Computed values

According to r2SCAN, Rb2NaRhF6 (Fm-3m, cubic) has an isochoric heat capacity CV at T = 50 K of 64 J/(mol K), an isochoric heat capacity CV at T = 100 K of 131 J/(mol K), an isochoric heat capacity CV at T = 200 K of 193 J/(mol K), an isochoric heat capacity CV at T = 298 K of 218 J/(mol K), an isochoric heat capacity CV at T = 600 K of 240 J/(mol K) and an isochoric heat capacity CV at T = 1000 K of 246 J/(mol K).
According to PBEsol+DMFT, ordered Ba0.5Sr0.5NiZnGe2 (C222, orthorhombic) has a Sommerfeld coefficient γ of 6.785 mJ/(mol K²).
In experiments on MgSe (phase not stated), the standard entropy is 62.8 J/(mol K) (298 K). At the r2SCAN+rVV10 level, wurtzite magnesium selenide (MgSe) (P63mc, hexagonal) shows a vibrational contribution to the entropy at 50 K of 8.2 J/(mol K), a vibrational contribution to the entropy at 100 K of 22.4 J/(mol K), a vibrational contribution to the entropy at 200 K of 47.0 J/(mol K), a vibrational contribution to the entropy at 298 K of 64.4 J/(mol K), a vibrational contribution to the entropy at 600 K of 97.8 J/(mol K) and a vibrational contribution to the entropy at 1000 K of 122.8 J/(mol K).
When UAu2In (Fm-3m) is measured, the Sommerfeld coefficient is 60 mJ/(mol K²) (MnCu2Al type, low-temperature C/T, lowest T or extrapolated to 0 K). At the r2SCAN level, UAu2In (Fm-3m, cubic) shows an energy above hull (E_hull) of 0.0 meV atom⁻¹, a cohesive energy of 4.15 eV atom⁻¹, a DOS(EF) of 0.58 per eV per atom, a Sommerfeld parameter γ from the bare DOS at EF of 5.44 mJ/(mol K²), a mass per unit volume of 14.13 g/cm3 and a spin-orbit-corrected formation energy per atom of -0.474 eV atom⁻¹.
At the a learned potential, harmonic, at constant volume, without any electrons' part, on a structure that the potential relaxed and DFT didn't level, pyrochlore scandium pyrogermanate (Sc2Ge2O7) shows a harmonic heat capacity at 298 K by a learned potential of 194 J/(mol K).
According to r2SCAN+U, Na5V3Cl12 (P-62m, hexagonal) has an energy above hull (E_hull) of 4 meV atom⁻¹, a DOS(EF) of 0.32 per eV per atom, a Sommerfeld parameter γ from the bare DOS at EF of 15.2 mJ/(mol K²) and a mass per unit volume of 2.63 g/cm3.
According to r2SCAN+rVV10, KVH2Cl8 (P-1, triclinic) has an isochoric heat capacity CV at T = 50 K of 104 J/(mol K), an isochoric heat capacity CV at T = 100 K of 173 J/(mol K), an isochoric heat capacity CV at T = 200 K of 236 J/(mol K), an isochoric heat capacity CV at T = 298 K of 258 J/(mol K), an isochoric heat capacity CV at T = 600 K of 277 J/(mol K) and an isochoric heat capacity CV at T = 1000 K of 286 J/(mol K).
At the PBEsol+DMFT level, ordered Ti0.5Zr0.5Zn (P4/mmm, tetragonal) (with the lattice vectors of ScZrZn2) shows a Sommerfeld coefficient γ of 1.240 mJ/(mol K²).
At the PBEsol+DMFT level, TaNbSi3C5 (P3m1, trigonal) (pressure: 4.5 GPa) shows a Sommerfeld coefficient γ of 10.42 mJ/(mol K²).
According to PBEsol+DMFT, a (11-20)-oriented surface of CoPdNi2 (P-6m2, hexagonal) (3.8 Å thin film) has a Sommerfeld coefficient γ of 141.92 mJ/(mol K²).
At the r2SCAN level, ordered Zr0.5Ti0.5Cu2 (P4/mmm, tetragonal) shows an energy above hull (E_hull) of 63 meV atom⁻¹, a cohesive energy of 4.43 eV atom⁻¹, a DOS(EF) of 0.37 per eV per atom, a Sommerfeld parameter γ from the bare DOS at EF of 2.61 mJ/(mol K²) and a mass per unit volume of 7.66 g/cm3.
At the r2SCAN level, CaCrRuP2 (I-4m2, tetragonal) shows an energy above hull (E_hull) of 9 meV atom⁻¹, a cohesive energy of 4.62 eV atom⁻¹, a DOS(EF) of 0.27 per eV per atom, a Sommerfeld parameter γ from the bare DOS at EF of 3.20 mJ/(mol K²) and a mass per unit volume of 5.30 g/cm3.
At the PBEsol+DMFT level, TaRu2P2 (P-3m1, trigonal) (with the lattice vectors of TaNi2P2) shows a Sommerfeld coefficient γ of 7.675 mJ/(mol K²).
At the r2SCAN+rVV10, harmonic, at constant volume level, LuGeSe3 (R-3) shows a r²SCAN-calculated harmonic lattice heat capacity Cv at 298 K of 118.5 J/(mol K).
At the r2SCAN level, Tb2SiO4Se (Pbcm, orthorhombic) shows a vibrational contribution to the entropy at 50 K of 16.0 J/(mol K), a vibrational contribution to the entropy at 100 K of 53.6 J/(mol K), a vibrational contribution to the entropy at 200 K of 122.4 J/(mol K), a vibrational contribution to the entropy at 298 K of 177.6 J/(mol K), a vibrational contribution to the entropy at 600 K of 295.2 J/(mol K) and a vibrational contribution to the entropy at 1000 K of 391.2 J/(mol K).
According to r2SCAN, Ca7Ga3N2 (Cmmm, orthorhombic) has an energy above hull (E_hull) of 19 meV atom⁻¹, a cohesive energy of 3.43 eV atom⁻¹, a DOS(EF) of 0.46 per eV per atom, a Sommerfeld parameter γ from the bare DOS at EF of 13.1 mJ/(mol K²) and a mass per unit volume of 3.11 g/cm3.